* Rb₂AuCuTe₂ (space group No. 12): PET-OMat-S+D3(BJ) (machine-learned potential) volume of the conventional unit cell 447.6 Å³, number of formula units Z 2
* La₃RhSe₂ (space group No. 164): r2SCAN volume of the conventional unit cell (Z = 1) 170.1 Å³
* rutile (titanium(IV) oxide): Buckingham (force field) volume of the conventional unit cell 60.73 Å³, number of atoms in the cell 6
* Hf₃ZrN₄ (space group No. 221): PBEsol (remark: doubtful: two programs disagree under PBEsol) volume of the conventional unit cell 91.50 Å³, number of formula units Z 1
* scheelite-type potassium metaperiodate: PBEsol volume of the conventional unit cell 412.1 Å³, number of atoms in the cell 24
* Rh2O3(II)-type diindium trioxide: SevenNet-l3i5 (machine-learned potential) volume of the conventional unit cell (20 atoms) 257.1 Å³, volume per atom 12.85 Å³
* Ti2Si3C5 (space group P3m1): r2SCAN volume of the conventional unit cell 114.2 Å³, number of formula units Z 1, volume per atom 11.42 Å³
* germanium: PBE volume of the conventional unit cell 191.7 Å³, number of atoms in the cell 8
* Li₇Lu₃Cu₂As₆ (space group No. 164): r2SCAN volume of the conventional unit cell 294.1 Å³, number of formula units Z 1
* Al₃NP₂ (space group No. 44): AM05 volume of the conventional unit cell 197.5 Å³, number of atoms in the cell 12
* CuAg₃O₂ (space group No. 166): PBE volume of the conventional unit cell (hexagonal axes) 309.8 Å³, number of formula units Z 3, volume per atom 17.21 Å³
* TlMn₃(CO₃)₄ (space group No. 155): r²SCAN+U volume of the conventional unit cell (hexagonal axes, 60 atoms) 681.0 Å³
* In₅GaPAs₅ (space group No. 156): MACE-MPA-0 (machine-learned potential) volume of the conventional unit cell 339.7 Å³, number of atoms in the cell 12
* Sn₅C (space group No. 156): PET-OMat-S (machine-learned potential) volume of the conventional unit cell 178.1 Å³, number of atoms in the cell 6, volume per atom 29.68 Å³
* HfRu2As2 (space group I4/mmm): MS-PBEl volume of the conventional unit cell (10 atoms) 162.4 Å³
* MnCoF₂Cl₂ (space group No. 65): PBEsol volume of the conventional unit cell (12 atoms) 184.1 Å³
* α-PbO2-type tin(IV) oxide: PBE volume of the conventional unit cell (Z = 4) 148.5 Å³
* MgGa₂SiP₄ (space group No. 121): r2SCAN volume of the conventional unit cell 329.4 Å³, number of atoms in the cell 16
* Hf₂Ta₃CrC₆ (space group No. 8): PBE volume of the conventional unit cell 272.2 Å³, number of atoms in the cell 24
* LiNbBr6 (space group R-3): PBE volume of the conventional unit cell (hexagonal axes) 703.6 Å³, number of formula units Z 3
* Fe₅PtNi₂ (space group No. 139): HSEsol volume of the conventional unit cell 194.5 Å³, number of atoms in the cell 16, volume per atom 12.16 Å³
* Al5N2PAs2 (space group R3m): PBEsol volume of the conventional unit cell (hexagonal axes) 507.9 Å³, number of formula units Z 3
* Cu₄WO₅ (space group No. 79): r2SCAN volume of the conventional unit cell 1041 Å³, number of atoms in the cell 80, volume per atom 13.01 Å³
* Mg3Zn2O5 (space group Immm): PBEsol volume of the conventional unit cell 190.1 Å³, number of atoms in the cell 20